{"formula": "WGaP", "sg": "C2", "xc": "DFT-r2SCAN", "unit cell volume (Z = 6) [Å³]": 259.9}
{"formula": "La3YAu4Ge4", "sg": "C2/m", "xc": "PET-OMAD-S (machine-learned potential)", "unit cell volume (Z = 2) [Å³]": 540.4}
{"formula": "KBaI3", "sg": "R-3", "xc": "r2SCAN+rVV10", "unit cell volume (hexagonal axes) [Å³]": 1526, "number of formula units Z": 6}
{"formula": "CaIn2GeCl6", "sg": "R3", "xc": "DFT-PBEsol", "unit cell volume (hexagonal axes) [Å³]": 847.9, "number of atoms in the cell": 30}
{"formula": "Ba2Pt3AuSn4", "sg": "P-4m2", "xc": "DFT-HSE06", "unit cell volume [Å³]": 245.5, "number of atoms in the cell": 10}
{"formula": "thallium hexachlorohafnate (Tl2HfCl6)", "sg": "Fm-3m", "xc": "r2SCAN+rVV10", "unit cell volume (36 atoms) [Å³]": 968.8}
{"formula": "Nb5Cr2", "sg": "R-3m", "xc": "DFT-r2SCAN", "unit cell volume (hexagonal axes, Z = 3) [Å³]": 337.6, "volume per atom [Å³]": 16.08}
{"formula": "K3RbCdAs2", "sg": "R3m", "xc": "SevenNet-0 (machine-learned potential)", "unit cell volume (hexagonal axes, Z = 3) [Å³]": 863.2, "volume per atom [Å³]": 41.11}
{"formula": "Li2B3N3Br2", "sg": "P321", "xc": "r2SCAN+rVV10", "unit cell volume [Å³]": 159.1, "number of formula units Z": 1}
{"formula": "SnHfO4", "sg": "Cmmm", "xc": "MACE-MPA-0 (machine-learned potential)", "unit cell volume [Å³]": 152.3, "number of atoms in the cell": 12}
{"formula": "Ba2NiUO6", "sg": "Fm-3m", "xc": "r2SCAN+U", "unit cell volume [Å³]": 582.8, "number of atoms in the cell": 40, "volume per atom [Å³]": 14.57}
{"formula": "Mn4NiIn5", "sg": "P4/mmm", "xc": "DFT-PBEsol", "unit cell volume (10 atoms) [Å³]": 161.3}
{"formula": "LiLa2VO6", "sg": "R-3", "xc": "DFT-r2SCAN", "unit cell volume (hexagonal axes, 30 atoms) [Å³]": 346.5, "volume per atom [Å³]": 11.55}
{"formula": "Cu3Sn", "sg": "P-6m2", "xc": "DFT-PBE", "remark": "doubtful: it relaxed to a cell whose proportions differ from the given one's by over 8%", "unit cell volume (Z = 1) [Å³]": 63.15}
{"formula": "Hf2SiN4", "sg": "Fd-3m", "xc": "DFT-PBEsol", "unit cell volume [Å³]": 640.1, "number of atoms in the cell": 56}
{"formula": "dhcp aluminium", "xc": "MACE-MPA-0 (machine-learned potential)", "unit cell volume (4 atoms) [Å³]": 65.85}
{"formula": "Ga5P3As2", "sg": "C2", "xc": "SevenNet-0 (machine-learned potential)", "unit cell volume [Å³]": 438.0, "number of formula units Z": 2}
{"formula": "ZnHf6N3", "sg": "P21/m", "xc": "DFT-r2SCAN", "unit cell volume (Z = 2) [Å³]": 304.8}
{"formula": "C15 ScAl2", "sg": "Fd-3m", "xc": "DFT-PBE", "unit cell volume [Å³]": 436.4, "number of atoms in the cell": 24}
{"formula": "ordered Zr0.75Ti0.25Si", "sg": "Pm", "xc": "MACE-MPA-0 (machine-learned potential)", "unit cell volume (8 atoms) [Å³]": 135.7}
{"formula": "stibiotantalite (TaSbO4)", "xc": "DFT-r2SCAN", "unit cell volume [Å³]": 325.2, "number of formula units Z": 4}
{"formula": "dicobalt germanide (Co2Ge)", "sg": "Pnma", "xc": "DFT-PBEsol", "unit cell volume [Å³]": 133.0, "number of atoms in the cell": 12, "volume per atom [Å³]": 11.08}
{"formula": "Ti2Co3Ag", "sg": "R-3m", "xc": "MACE-MPA-0 (machine-learned potential)", "unit cell volume (hexagonal axes) [Å³]": 251.8, "number of formula units Z": 3}
{"formula": "La4Re6O19", "sg": "I23", "xc": "r2SCAN+rVV10", "unit cell volume [Å³]": 732.5, "number of formula units Z": 2, "volume per atom [Å³]": 12.63}
{"formula": "Mg2IrAl2", "sg": "P4/nmm", "xc": "DFT-PBEsol", "unit cell volume (10 atoms) [Å³]": 206.9, "volume per atom [Å³]": 20.69}
{"formula": "NbTi3Si2Ge2", "sg": "Pm", "xc": "DFT-PBE", "unit cell volume [Å³]": 126.0, "number of formula units Z": 1, "volume per atom [Å³]": 15.75}
{"formula": "Bi4Sb2Te9", "sg": "C2/m", "xc": "PET-MAD-S 1.6+D3(BJ) (machine-learned potential)", "unit cell volume (Z = 2) [Å³]": 1031}
{"formula": "NiCu2Sn4", "sg": "C2/m", "xc": "DFT (LDA)", "unit cell volume [Å³]": 253.2, "number of atoms in the cell": 14}
{"formula": "PtS2O6F2", "sg": "P-3", "xc": "r2SCAN+rVV10", "unit cell volume [Å³]": 150.5, "number of atoms in the cell": 11, "volume per atom [Å³]": 13.68}
{"formula": "Be3P2", "sg": "P-421m", "xc": "r2SCAN+rVV10", "unit cell volume (10 atoms) [Å³]": 126.9}
{"formula": "LiCuO", "sg": "P63/mmc", "xc": "DFT-r2SCAN", "unit cell volume (6 atoms) [Å³]": 68.94}
{"formula": "Li2HgGeS3Se", "sg": "Cm", "xc": "SevenNet-0 (machine-learned potential)", "unit cell volume (Z = 2) [Å³]": 365.4}